Computed values

* GdCo₂NiB₂ (space group Cmmm, No. 65): a learned potential, harmonic, at constant volume, on a structure that the potential relaxed and DFT didn't harmonic heat capacity at 298 K by a learned potential 124.8 J/(mol K)
* cubic BaF₂: DFT (PBEsol) mean coefficient of linear thermal expansion at T = 300 K 18.00 10⁻⁶/K, Grüneisen parameter at 300 K 1.682, isobaric heat capacity at 300 K 71.64 J/(mol K), absolute entropy at 298.15 K 95.40 J/(mol K); vs lab value: Grüneisen parameter = 1.8, heat capacity = 72 J/(mol K) (fluorite, single crystal, 300 K), standard entropy = 96.4 J/(mol K) (298 K)
* Cs₂PdC₂ (space group P3̄m1, No. 164): PET-OMAD-S (machine-learned potential) min. optical phonon freq. at Γ (imag. as negative) 24.88 cm-1, mean coefficient of linear thermal expansion at T = 300 K 24.69 10⁻⁶/K, linear thermal expansion coefficient perpendicular to the c axis at 300 K 41.09 10⁻⁶/K, linear thermal expansion coefficient parallel to the c axis at 300 K -8.112 10⁻⁶/K, Grüneisen parameter at 300 K 1.428, isobaric heat capacity at 300 K 109.75 J/(mol K)
* hexagonal NiSb: PET-OMAD-S (machine-learned potential) min. optical phonon freq. at Γ (imag. as negative) 141.3 cm-1, mean coefficient of linear thermal expansion at T = 300 K 16.02 10⁻⁶/K, linear thermal expansion coefficient perpendicular to the c axis at 300 K 14.53 10⁻⁶/K, linear thermal expansion coefficient parallel to the c axis at 300 K 19.00 10⁻⁶/K, Grüneisen parameter at 300 K 2.336, isobaric heat capacity at 300 K 49.14 J/(mol K); vs lab value: heat capacity = 49.7 J/(mol K) (B8, 298 K)
* Zn₃HgS₄ (space group P4̄3m, No. 215): DFT (PBEsol) mean coefficient of linear thermal expansion at T = 300 K 6.061 10⁻⁶/K, Grüneisen parameter at 300 K 0.740, isobaric heat capacity at 300 K 182.80 J/(mol K), absolute entropy at 298.15 K 261.92 J/(mol K)
* GeIr₂Se₂S (space group P2₁, No. 4), element: Ge: a learned potential, harmonic, at constant volume, on a structure that the potential relaxed and DFT didn't harmonic heat capacity at 298 K by a learned potential 135.0 J/(mol K)
* ScAg₂ (space group I4/mmm, No. 139): DFT (PBEsol) min. optical phonon freq. at Γ (imag. as negative) 130.0 cm-1, mean coefficient of linear thermal expansion at T = 300 K 13.48 10⁻⁶/K, linear thermal expansion coefficient perpendicular to the c axis at 300 K 12.75 10⁻⁶/K, linear thermal expansion coefficient parallel to the c axis at 300 K 14.95 10⁻⁶/K, Grüneisen parameter at 300 K 1.888, isobaric heat capacity at 300 K 74.19 J/(mol K)
* PbCd₄HfO₈ (space group P2/m, No. 10): PET-OMAD, quasi-harmonic to first order, at constant pressure (on a structure that the potential relaxed and DFT didn't) heat capacity at constant pressure at 300 K by a learned potential 304 J/(mol K)